paraelectric Sn2P2S6, p-type carriers; r2SCAN+SOC; max. power factor/τ (T = 300 K): 13 ×10¹⁰ W/(m K² s); max. power factor/τ (T = 600 K): 25 ×10¹⁰ W/(m K² s); max. power factor/τ (T = 900 K): 28 ×10¹⁰ W/(m K² s)
HfNi3 (R-3m), electrons; HSE06+SOC; max. power factor/τ (T = 300 K): 1.1 ×10¹⁰ W/(m K² s); max. power factor/τ (T = 600 K): 0.64 ×10¹⁰ W/(m K² s)
Mg2ZnTe3 (Cc), holes; r2SCAN+SOC; max. power factor/τ (T = 300 K): 7.3 ×10¹⁰ W/(m K² s); max. power factor/τ (T = 600 K): 20 ×10¹⁰ W/(m K² s); max. power factor/τ (T = 900 K): 33 ×10¹⁰ W/(m K² s)
Zn2(PO4)(OH) (No. 2), n-type conduction; HSE06+SOC; max. power factor/τ (T = 300 K): 2.7 ×10¹⁰ W/(m K² s); max. power factor/τ (T = 600 K): 7.6 ×10¹⁰ W/(m K² s); max. power factor/τ (T = 900 K): 14 ×10¹⁰ W/(m K² s)
ordered HgSe0.75S0.25 (No. 31), p-type carriers; r2SCAN+SOC (remark: The undoped crystal's own electrons and holes change the coefficient by 10 μV/K or more up to 10¹⁹ per cm³ at 300 K, up to 10²⁰ at 600 K and up to 10²⁰ at 900 K, and the second set's often at heavier doping and lower temperature too. Those values, of which some even have their sign reversed, hang on the gap, and on giving electrons and holes the same relaxation time. r2SCAN usually makes a gap too narrow. HSE06 gives these bands a gap of 0.01 eV); max. power factor/τ (T = 300 K): 6.7 ×10¹⁰ W/(m K² s); max. power factor/τ (T = 600 K): 21 ×10¹⁰ W/(m K² s); max. power factor/τ (T = 900 K): 34 ×10¹⁰ W/(m K² s)
CaAgSb (No. 62), p-type carriers; HSE06+SOC; max. power factor/τ (T = 300 K): 1.9 ×10¹⁰ W/(m K² s); max. power factor/τ (T = 600 K): 6.8 ×10¹⁰ W/(m K² s); max. power factor/τ (T = 900 K): 14 ×10¹⁰ W/(m K² s)
ordered W0.875Mo0.125Se2 (No. 187), p-type carriers; r2SCAN+SOC (remark: The undoped crystal's own electrons and holes change the coefficient by 10 μV/K or more up to 10¹⁸ per cm³ at 900 K, and the second set's often at heavier doping and lower temperature too. Those values hang on the gap, and on giving electrons and holes the same relaxation time. r2SCAN usually makes a gap too narrow. HSE06 gives these bands a gap of 1.40 eV); max. power factor/τ (T = 300 K): 7.4 ×10¹⁰ W/(m K² s); max. power factor/τ (T = 600 K): 21 ×10¹⁰ W/(m K² s); max. power factor/τ (T = 900 K): 34 ×10¹⁰ W/(m K² s)
NZP (NaZr2(PO4)3), n-type conduction; r2SCAN+SOC (remark: The electrons are so heavy that they may hop rather than move in bands, which the calculation assumes); max. power factor/τ (T = 300 K): 4.2 ×10¹⁰ W/(m K² s); max. power factor/τ (T = 600 K): 4.6 ×10¹⁰ W/(m K² s); max. power factor/τ (T = 900 K): 5.5 ×10¹⁰ W/(m K² s)
RhSiTe (No. 14), p-type carriers; r2SCAN+SOC (remark: The undoped crystal's own electrons and holes change the coefficient by 10 μV/K or more up to 10¹⁸ per cm³ at 600 K and up to 10¹⁹ at 900 K, and the second set's often at heavier doping and lower temperature too. Those values hang on the gap, and on giving electrons and holes the same relaxation time. r2SCAN usually makes a gap too narrow. HSE06 gives these bands a gap of 0.95 eV); (S²σ/τ)_max at room temperature subject to abs(S) ≥ 100 μV/K: 24 ×10¹⁰ W/(m K² s)
BiIn2GaS6 (P21/m), holes; r2SCAN+SOC; max. power factor/τ (T = 300 K): 15 ×10¹⁰ W/(m K² s); max. power factor/τ (T = 600 K): 23 ×10¹⁰ W/(m K² s); max. power factor/τ (T = 900 K): 30 ×10¹⁰ W/(m K² s)
tellurite (TeO2), p-type carriers; HSE06+SOC; (S²σ/τ)_max at room temperature subject to abs(S) ≥ 100 μV/K: 8.9 ×10¹⁰ W/(m K² s)
Mg2AsPO7 (No. 8), n-type conduction; HSE06+SOC; max. power factor/τ (T = 300 K): 2.9 ×10¹⁰ W/(m K² s); max. power factor/τ (T = 600 K): 7.9 ×10¹⁰ W/(m K² s); max. power factor/τ (T = 900 K): 14 ×10¹⁰ W/(m K² s)